{"compound": "Sr3Au2Zn3", "space_group": "No. 63", "method": "r2SCAN", "Drude plasma energy ħΩ_p [eV]": 3.19, "vF,rms [×10⁵ m/s]": 4.04, "ρ·λ [×10⁻¹⁶ Ω m²]": 22.0, "lowest Drude plasma frequency [eV]": 2.21, "maximum plasma frequency [eV]": 3.92, "ρ × λ (best axis) [×10⁻¹⁶ Ω m²]": 14.8}